{"compound": "NbAuAl", "space_group": "P-6m2", "method": "DFT-r2SCAN", "orbital-resolved DOS at E_F for Nb 4d (eV⁻¹ per Nb atom)": 1.49, "orbital-resolved DOS at E_F for Au 5d (eV⁻¹ per Au atom)": 0.16, "orbital-resolved DOS at E_F for Al 3p (eV⁻¹ per Al atom)": 0.16}
{"compound": "Cs4Y3ScSe8", "space_group": "R-3m", "method": "r²SCAN+rVV10", "average Bader charge of Cs [e]": 0.77, "average Bader charge of Y [e]": 1.97, "average Bader charge of Sc [e]": 1.84, "average Bader charge of Se [e]": -1.36}
{"compound": "Sc5Ni4Rh", "space_group": "P4/mmm", "method": "DFT-r2SCAN", "interband imaginary permittivity ε″ at 3 eV": 11, "interband imaginary permittivity ε″ at 5 eV": 12}
{"compound": "Sr2NbO4", "space_group": "I4/mmm", "method": "DFT-r2SCAN", "largest magnetic moment from the spin density integrated over an atomic sphere [μB]": 0.29}
{"compound": "Ba2Ga", "space_group": "I4/mmm", "method": "r²SCAN+rVV10", "real dielectric function ε_1(633 nm)": -3.9, "ε_2 at 633 nm": 11}
{"compound": "Y2O3(110) with a cubic GaN(110) overlayer", "method": "r²SCAN+rVV10 with HSE06 band edges", "VBO (GaN relative to Y2O3) [eV]": 1.50, "CBO (GaN relative to Y2O3) [eV]": -1.18}
{"compound": "Mn3PdO8", "space_group": "R-3m", "system": "at 600 K", "method": "r²SCAN+U+rVV10", "κ_L along a [W/m·K]": 51, "phonon thermal conductivity along b [W/m·K]": 51, "c-axis phonon thermal conductivity k_ph [W/m·K]": 2.5}
{"compound": "Ba2Mg5Ga3", "space_group": "Ibam", "method": "DFT-r2SCAN", "volume [Å^3/atom]": 27.4}
{"compound": "chiolite-type Na5Fe3F14", "space_group": "P4/mnc", "method": "r²SCAN+U", "Fe 3d PDOS per atom integrated over occupied states": 5.5, "band center ε_3d − E_VBM of occupied Fe states [eV]": -5.23, "F 2p PDOS per atom integrated over occupied states": 5.7, "band center ε_2p − E_VBM of occupied F states [eV]": -2.30}
{"compound": "TmTaO4", "space_group": "P2/c", "method": "r²SCAN shifted to the HSE06 gap", "refractive index n for 589 nm light polarised at 15° to the c axis": 2.03, "index of refraction for b-polarized light (589 nm)": 2.05, "RI at 589 nm (vibration direction 21° from a)": 2.14}
{"compound": "Mg3P2", "space_group": "R-3c", "method": "DFT-r2SCAN", "E_hull [meV per atom]": 73, "energy of cohesion [eV atom⁻¹]": 3.13, "calculated density [g/cm3]": 2.16, "experiment": "Mg3P2 (Ia-3): density = 2.055 g/cm³"}
{"compound": "TaZrN2", "space_group": "Pmc21", "method": "DFT-PBEsol", "electronic DOS in a window of about ±0.2 eV centered on the Fermi energy [states/eV per atom]": 0.384, "Voigt–Reuss–Hill shear modulus [GPa]": 67.05, "modulus of elasticity (Hill average) [GPa]": 179.5, "isotropic Poisson ratio (VRH)": 0.338, "longitudinal wave velocity of the polycrystalline aggregate [km/s]": 5.468, "transverse acoustic velocity v_T in polycrystalline form [km/s]": 2.703}
{"compound": "K2Pd3NpS6", "space_group": "Fmmm", "method": "DFT-r2SCAN", "E_hull [meV per atom]": 0.0, "energy of cohesion [eV atom⁻¹]": 4.14, "calculated density [g/cm3]": 4.75, "heat of formation with spin-orbit effects included [eV atom⁻¹]": -1.132}
{"compound": "Ag3BiF8", "space_group": "P2", "method": "DFT-r2SCAN", "total spin moment (SOC included) [μB per formula unit]": 1.97}
{"compound": "Mn3Sn2", "space_group": "Pnma", "method": "r²SCAN, from the optical spectrum", "ω_p,intra [eV]": 3.45}
{"compound": "Ca2MnRh3Ge4", "space_group": "P-4m2", "method": "DFT-r2SCAN", "C11 [GPa]": 134, "C12 [GPa]": 85.1, "C13 [GPa]": 98.8, "C33 [GPa]": 151, "C44 [GPa]": 42.6, "C66 [GPa]": 32.8}
{"compound": "Sc2NiPd", "space_group": "P4/mmm", "method": "DFT-r2SCAN", "⟨V_Bader⟩(Sc) [Å^3]": 10.9, "⟨V_Bader⟩(Ni) [Å^3]": 21.1, "⟨V_Bader⟩(Pd) [Å^3]": 24.4}
{"compound": "CaAu2GaGe", "space_group": "P4/nmm", "method": "DFT-r2SCAN", "electronic density of states N(E_F) with SO coupling [per eV per atom]": 0.41}
{"compound": "CaAsO3(1 0 0) surface", "space_group": "P-1", "system": "terminated by 2 O over O", "method": "DFT-r2SCAN", "out-of-plane displacement of outer oxygen atoms (positive away from the slab centre) [angstrom]": -0.09}
{"compound": "amorphous Si77Al23 oxide", "method": "r²SCAN+rVV10", "remark": "a learned potential made the glass; the cells have voids", "mass density (ρ) [g/cm3]": 2.35}
{"compound": "Tl2InNpBr8", "space_group": "P2/m", "method": "r²SCAN+U", "V_zz at the Tl nucleus [×10²¹ V/m²]": 7.75, "η_Q(Tl)": 0.78, "V_zz at the In nucleus [×10²¹ V/m²]": -13.8, "η_Q(In)": 0.14, "In quadrupolar coupling constant C_Q (absolute value) [MHz]": 257, "highest nuclear quadrupole resonance frequency of indium [MHz]": 42.8}
{"compound": "Al3PAs2", "space_group": "P63mc", "system": "uniaxial strain ε = -1% along [1-100]", "method": "DFT-PBEsol", "theoretical direct band gap [eV]": 1.783}
{"compound": "Ta2WZn", "space_group": "P4/mmm", "method": "DFT-r2SCAN", "electronic density of states at the Fermi level N(E_F) [per eV per atom]": 0.29}
{"compound": "NiPtCu", "space_group": "Imm2", "method": "DFT-r2SCAN", "ρλ along the worst axis [×10⁻¹⁶ Ω m²]": 11.0, "current spin polarisation P [%]": 48}
{"compound": "BeTe(110) with an AlInAs2(112) [zincblende (110)] overlayer", "method": "r²SCAN+rVV10 with dielectric-dependent hybrid r²SCAN band edges", "remark": "not checked against measurements", "VBO (AlInAs2 relative to BeTe) [eV]": 0.23, "CBO (AlInAs2 relative to BeTe) [eV]": -0.90}
{"compound": "BaSb2", "space_group": "P21/m", "system": "n-type carriers", "method": "r²SCAN + SOC", "remark": "The undoped crystal's own electrons and holes change the coefficient by 10 μV/K or more up to 10²⁰ per cm³ at 300 K, up to 10²⁰ at 600 K and up to 10²¹ at 900 K, and the second set's often at heavier doping and lower temperature too. Those values hang on the overlap, and on giving electrons and holes the same relaxation time. r2SCAN can close a real gap. HSE06 gives these bands no gap", "maximum power factor divided by relaxation time at 300 K [×10¹⁰ W/(m K² s)]": 11, "maximum power factor divided by relaxation time at 600 K [×10¹⁰ W/(m K² s)]": 32, "maximum power factor divided by relaxation time at 900 K [×10¹⁰ W/(m K² s)]": 49}
{"compound": "NiP2S6", "space_group": "C2", "system": "evaluated at temperature T = 600 K", "method": "r²SCAN+rVV10", "phonon thermal conductivity [W/m·K]": 4.1, "lattice thermal conductivity κ_pure of isotopically pure material [W/m·K]": 4.1, "κ_lat (grain size 100 nm) [W/m·K]": 2.9, "lattice thermal diffusivity α_L [mm²/s]": 2.1, "isochoric heat capacity per unit volume [MJ/(m³ K)]": 1.97, "C_v-weighted anharmonic phonon linewidth as % of frequency": 2.2}
{"compound": "(NO)(SO3Cl)", "space_group": "P21/c", "method": "r²SCAN+rVV10", "N 2p PDOS per atom integrated over occupied states": 2.4, "band center ε_2p − E_VBM of occupied N states [eV]": -8.28, "S 3p PDOS per atom integrated over occupied states": 1.4, "band center ε_3p − E_VBM of occupied S states [eV]": -5.62, "Cl 3p PDOS per atom integrated over occupied states": 5.2, "band center ε_3p − E_VBM of occupied Cl states [eV]": -1.37}
{"compound": "ScTi3V4W4B8C4", "space_group": "Pmm2", "method": "DFT-r2SCAN", "bulk modulus K [GPa]": 285}
{"compound": "C3H9Li2NO7S", "space_group": "P-1", "system": "n-type carriers", "method": "HSE06 + SOC", "remark": "The electrons are so heavy that they may hop rather than move in bands, which the calculation assumes", "maximum power factor divided by relaxation time at 300 K [×10¹⁰ W/(m K² s)]": 3.1, "maximum power factor divided by relaxation time at 600 K [×10¹⁰ W/(m K² s)]": 2.6, "maximum power factor divided by relaxation time at 900 K [×10¹⁰ W/(m K² s)]": 2.3}
{"compound": "CdTiO3", "space_group": "R3c", "system": "on the lattice of MgTiO3", "method": "G0W0+BSE", "binding energy of the lowest zero-momentum exciton [eV]": 0.375, "n(589 nm) with excitonic effects": 2.370}
{"compound": "Hf2ZrSe", "space_group": "Cmcm", "method": "DFT-r2SCAN", "orbital-resolved DOS at E_F for Hf 5d (eV⁻¹ per Hf atom)": 0.55, "orbital-resolved DOS at E_F for Zr 4d (eV⁻¹ per Zr atom)": 0.61, "orbital-resolved DOS at E_F for Se 4p (eV⁻¹ per Se atom)": 0.032}